Calculated properties

Compound  Symmetry  Method  Result
Na2Sn3GeTe6  C2/m, #12  PBEsol  volume of the unit cell (24 atoms) 696.0 Å³
monoclinic CuO  C2/c  RPBE  unit cell volume 92.88 Å³; number of atoms in the cell 8; volume per atom 11.61 Å³
Li2Ni3RhO8  C2/m, #12  r²SCAN+U  cell volume V 273.3 Å³; number of atoms in the cell 28
NaH2N  Pmmn, #59  PET-MAD-S 1.6 (machine-learned potential)  cell volume V (8 atoms) 75.45 Å³
WSSe  P-3m1, #164  LDA  cell volume (6 atoms) 109.5 Å³
In2Al3AsP4  R3m, #160  optB88-vdW  volume of the conventional unit cell (hexagonal axes) 715.5 Å³; number of formula units Z 3
BaRh3Ni2  P6/mmm  HSE06  unit cell volume (Z = 1) 99.54 Å³
GaAlP2  P3m1, #156  GFN1-xTB (tight binding)  unit cell volume (4 atoms) 87.72 Å³; volume per atom 21.93 Å³
AgSbSe2  R-3m, #166  PBEsol  unit cell volume (hexagonal axes) 273.5 Å³; number of formula units Z 3; volume per atom 22.79 Å³
Cd31NiSe32  P-1, #2  r²SCAN  unit cell volume 2930 Å³; number of formula units Z 2
Pb2AlTaO6  P4/mmm  MS2  volume of the conventional unit cell 121.6 Å³; number of formula units Z 1
CaF2-type NiSi2  -  r²SCAN  unit-cell volume (12 atoms) 156.2 Å³
rutile GeO2  P42/mnm, #136  PBEsol  unit-cell volume (6 atoms) 56.55 Å³
Ca7FeHf6N14  P-1  r²SCAN  volume of the unit cell (Z = 1) 358.4 Å³
Ni4Ga3Al  Im-3m, #229  r²SCAN  cell volume 189.9 Å³; number of formula units Z 2; volume per atom 11.87 Å³
MgZr3Pt2PdIn2  Amm2  r²SCAN  volume of the conventional unit cell 346.6 Å³; number of formula units Z 2; volume per atom 19.26 Å³
Cs2NaSbCl6 double perovskite  Fm-3m, #225  PET-OMat-S (machine-learned potential)  unit cell volume 1315 Å³; number of atoms in the cell 40
SnSe  Imm2, #44  optB88-vdW  volume of the conventional unit cell 115.2 Å³; number of atoms in the cell 4
Bi2CdS4  C2/m, #12  r²SCAN-L  unit-cell volume 705.6 Å³; number of formula units Z 4
CaPt6Ga4  P-6m2, #187  r²SCAN  unit cell volume 180.5 Å³; number of atoms in the cell 11
Cd6SSe4Te  P3m1, #156  PET-OMat-S (machine-learned potential)  volume of the conventional unit cell 288.5 Å³; number of atoms in the cell 12
Ti  Cmcm, #63  SevenNet-0 (machine-learned potential)  unit cell volume 69.63 Å³; number of atoms in the cell 4
BaHgS2  Pmc21, #26  LDA  volume of the conventional unit cell (Z = 4) 418.1 Å³
orthorhombic InS  -  vdW-DF3-opt2  conventional cell volume 188.5 Å³; number of formula units Z 4
Cs4Ge(P2Se6)2  Pca21, #29  optB86b-vdW  unit cell volume (Z = 4) 2635 Å³
In2Ga3N3Sb2  R3m, #160  PBEsol  volume of the unit cell (hexagonal axes, 30 atoms) 540.7 Å³
AgRhPt2Al4  P4mm, #99  SOGGA11  unit cell volume (8 atoms) 119.0 Å³; volume per atom 14.87 Å³
Nb10PbSi  C2/m, #12  PBEsol  unit cell volume (24 atoms) 422.9 Å³; volume per atom 17.62 Å³
Ir3PdP  P4/nmm, #129  r²SCAN  volume of the unit cell 289.0 Å³; number of formula units Z 4
SrCa2Cu9  C2/m, #12  r²SCAN+D3(BJ)  unit cell volume 381.3 Å³; number of atoms in the cell 24; volume per atom 15.89 Å³
LiZrPtTl  F-43m  PBEsol  unit cell volume 275.4 Å³; number of formula units Z 4
SrMg7O8  P3m1, #156  optB88-vdW  volume of the conventional unit cell (16 atoms) 213.3 Å³